DFT results

According to DFT (r2SCAN), Ca3Au3Si (C2/m) has an absorption of a small sphere in water (400 to 700 nm) of 28 μm²/μm³ and an absorption of a small sphere in water (700 to 1350 nm) of 6.7 μm²/μm³.
According to DFT (r2SCAN), TmAg2In (Fm-3m) has an absorption of a small sphere in water (400 to 700 nm) of 18 μm²/μm³ and an absorption of a small sphere in water (700 to 1350 nm) of 5.9 μm²/μm³.
According to DFT (r2SCAN), tetragonal Pd<sub>2</sub>VNb (No. 123) has an absorption of a small sphere in water (400 to 700 nm) of 14 μm²/μm³ and an absorption of a small sphere in water (700 to 1350 nm) of 3.8 μm²/μm³.
According to DFT (r2SCAN), orthorhombic Ga<sub>2</sub>PtCa (No. 63) has an absorption of a small sphere in water (400 to 700 nm) of 20 μm²/μm³ and an absorption of a small sphere in water (700 to 1350 nm) of 6.1 μm²/μm³.